Simulation summary

| Compound | Space group | Method | Average on-site force constant of La [N/m] | Average on-site force constant of C [N/m] | Average on-site force constant of O [N/m] |
|---|---|---|---|---|---|
| La2O2(CO3) | C2/c, #15 | r2SCAN | 199 | 889 | 280 |